Calculated properties

* Fm-3m KF(100)/Pmc2_1 AlGaN2(010) [wurtzite (10-10)] heterojunction, lattice match 2: r2SCAN+rVV10 with HSE06 band edges valence-band offset (KF minus AlGaN2) -3.71 eV, conduction-band offset (KF minus AlGaN2) 0.303 eV